Calculated properties

Crystal & Symmetry & Method & Unit cell volume (Z = 4) [Å³] \\
\hline
AgInTe$_{2}$ & I$\bar{4}$2d, no. 122 & r2SCAN & 545.8 \\